First-principles data

Calculations on trigonal calcium copper zinc arsenide (Ca3Cu2Zn2As4) (P-3m1) with r2SCAN meta-GGA yield a one-dimensional rms displacement of Ca atoms at 298 K of 0.095 Å, a one-dimensional rms displacement of Cu atoms at 298 K of 0.097 Å, a one-dimensional rms displacement of Zn atoms at 298 K of 0.105 Å and a one-dimensional rms displacement of As atoms at 298 K of 0.087 Å.
With r2SCAN meta-GGA, we obtain for Na3CuO2 (Ibam) an E_form of -1.23 eV atom⁻¹.
Calculations on Li5AgCu4 (Cmmm) (-2.25% uniaxial strain along [100], other dimensions held) with DFT (PBEsol) (remark: without LO-TO splitting) yield a highest optical phonon frequency at Γ of 461 cm-1.
With r2SCAN meta-GGA, we obtain for monoclinic barium gold oxide (BaAuO2) (C2/m) (at 300 K) a median speed of the phonons responsible for heat conduction along the hardest heat-flow direction of 1.2 km s⁻¹ and a median relaxation time τ of the heat carriers in the most thermally resistive direction of 15 ps.
Calculations on PtBi on 4H-SiC(0001) with r2SCAN meta-GGA yield a specific interfacial energy of 0.69 J m⁻².
Calculations on BaRhPtSn2 (P4/nmm) with r2SCAN meta-GGA yield a plasma frequency of 3.61 eV, an rms band velocity at the Fermi level of 4.36 ×10⁵ m/s, a ρλ of 18.2 ×10⁻¹⁶ Ω m², a ħω_p,min of 2.38 eV, a largest intraband plasma frequency of 4.09 eV and a resistivity × MFP along the best axis of 14.1 ×10⁻¹⁶ Ω m².
With HSE06 hybrid DFT, we obtain for orthorhombic RuAsP (Pmn21) a calculated electronic band gap of 1.01 eV. Experiment gives RuAsP (phase not stated) an optical gap of 0.8 eV (298 K, approximate, sintered powder, diffuse reflectance).
Calculations on tetragonal intermetallic La3ZrIr2Rh2 (P4mm) with r2SCAN meta-GGA yield a theoretical density of 10.58 g/cm3, a mean nearest-neighbour (NN) spacing of 2.964 Å, a lattice parameter a of 3.426 Å, a c of 14.69 Å and an avg. NN distance at the La site (14 neighbors) of 3.287 Å.
With r²SCAN with HSE06's shift, we obtain for amorphous Si40Ge7Te53 (remark: a learned potential made the glass) an index of refraction at 1550 nm of 3.175.
With r²SCAN with HSE06 band edges, we obtain for the YSi/Si(001) metal-semiconductor junction, with Al segregation (remark: this method failed its lab check) an electron injection barrier of 0.39 eV and a hole injection barrier of 0.73 eV.
With HSE06 hybrid DFT, we obtain for orthorhombic cadmium palladium rhodium oxide (CdPdRh2O6) (Cmmm) a largest unsigned sphere-projected magnetic moment among rhodium sites of 0.46 μB, a largest unsigned sphere-projected magnetic moment among palladium sites of 0.21 μB and a largest unsigned sphere-projected magnetic moment among oxygen sites of 0.17 μB.
Calculations on the MgSc2S4(110)/Cu2O(110) interface with r²SCAN+rVV10 yield an ideal work of separation (W_sep) of 1.29 J m⁻², a shortest interfacial contact distance of 1.99 Å and an interface dipole of -0.111 eV.
With HSE06 hybrid DFT, we obtain for tetragonal barium strontium manganese oxide (BaSrMn2O5) (P4/mmm) a high-frequency relative permittivity of 4.92, a refractive index of 2.22, an optical anisotropy Δn of 0.174, a sub-bandgap reflectance of 0.143 and an electronic dipole polarizability of 16.0 Å³ per formula unit.
Calculations on ReB2-type ruthenium diboride with r2SCAN meta-GGA yield a real part of the dielectric function at 633 nm of 11 and an imaginary part of the dielectric function at 633 nm of 21.
Calculations on monoclinic Ag(VO)2(PO4)2 (P21/c) with r²SCAN+U yield a stiffness coefficient c44 of 51.7 GPa, a stiffness coefficient c55 of 30.5 GPa, a stiffness coefficient c66 of 32.8 GPa, a stiffness coefficient c15 of -3.5 GPa, a stiffness coefficient c25 of 8.4 GPa and a stiffness coefficient c35 of -12.6 GPa.
Calculations on tetragonal Sc4SiTe3 (I4/mmm) with r2SCAN meta-GGA yield a K_0 of 68 GPa.
With r²SCAN+rVV10, we obtain for orthorhombic La2SiP (Cmcm) a volume per atom of 27.1 Å³/atom.
With DFT (PBEsol), we obtain for tetragonal zirconium cobalt phosphide (ZrCo4P2) (P42/mnm) a lattice parameter a of 6.815 Å and a c of 3.492 Å.
With r²SCAN+U, we obtain for CoGaAlO4 (P41) (at 300 K) a phonon frequency below which 50% of the heat is carried for a grain size of 100 nm of 107 cm-1 and a phonon frequency below which 90% of the heat is carried for a grain size of 100 nm of 209 cm-1.
With r2SCAN meta-GGA, we obtain for Fr3(B12H12)Br (R-3m) an E_form of -0.53 eV atom⁻¹.
With r²SCAN+D3(BJ), we obtain for ScBi3Se4Te2 (Cm) a lowest q = 0 optical phonon frequency ν_opt (minus sign if imaginary) of 37.00 cm-1.
With r2SCAN meta-GGA, we obtain for monoclinic intermetallic ZrTaPt4 (C2/m) a plasma frequency of 4.62 eV, an rms band velocity at the Fermi level of 7.07 ×10⁵ m/s, a ρλ of 17.0 ×10⁻¹⁶ Ω m², a ħω_p,min of 4.00 eV, a largest intraband plasma frequency of 4.95 eV and a resistivity × MFP along the best axis of 14.7 ×10⁻¹⁶ Ω m².
With r²SCAN+rVV10, we obtain for CaLaCuSe3 (Pnma) a formation energy relative to the convex hull of 29 meV per atom, an E_coh of 4.90 eV atom⁻¹ and a theoretical density of 5.60 g/cm3.
With HSE06+SOC, we obtain for cubic CsSnBr3 (Pm-3m) an electrical conductivity per relaxation time σ/τ of the undoped material at 300 K of 0.00055 ×10¹⁸ per Ω m s, an electrical conductivity per relaxation time σ/τ of the undoped material at 600 K of 0.039 ×10¹⁸ per Ω m s and an electrical conductivity per relaxation time σ/τ of the undoped material at 900 K of 0.22 ×10¹⁸ per Ω m s.
Calculations on rhombohedral cesium thallium vanadium fluoride (Cs2TlVF6) (R-3m) with r²SCAN+U yield an average QTAIM charge of Cs of 0.92 e, an average QTAIM charge of Tl of 0.88 e, an average QTAIM charge of V of 2.11 e and an average QTAIM charge of F of -0.81 e.
With r²SCAN-L, we obtain for rhombohedral Ti3MoC3N (R3m) an average DOS within approximately ±0.4 eV of the Fermi level of 0.372 states/eV per atom.
Calculations on TlScSnS3 (Cmcm) with r²SCAN+rVV10 yield a volume per atom of 26.6 Å³/atom.
With r2SCAN meta-GGA, we obtain for Sc2MgRuC (P4/mmm) a perceptual lightness L* of 77, a redness (a*) of 1, a colour coordinate b* of 2 and a chroma in the CIE L*a*b* colour space of 3.
With r2SCAN meta-GGA, we obtain for Ti7Ga2 (P-3m1) a net magnetization of 0.12 T and a spin polarisation at the Fermi level of -14 %.
With DFT (PBEsol), we obtain for rhombohedral cesium potassium zinc phosphide (Cs2K2ZnP2) (R-3m) (+1.5% biaxial strain in the (11-20) plane, other dimensions held) (remark: doubtful) a static dielectric constant of 9.9.
With r²SCAN+rVV10, we obtain for monoclinic CrPSe3 (P21/m) an electric field gradient V_zz at Cr of 1.29 ×10²¹ V/m², an EFG asymmetry (Cr) of 0.81, a magnitude of the Cr quadrupole coupling constant of 4.67 MHz and a highest pure quadrupole resonance frequency of chromium of 2.58 MHz.
With r2SCAN meta-GGA, we obtain for orthorhombic intermetallic Ca3Mg9Pd2 (Immm) an interband part of Im ε(ω) at a photon energy of 3 eV of 4.1 and an interband part of Im ε(ω) at a photon energy of 5 eV of 2.7.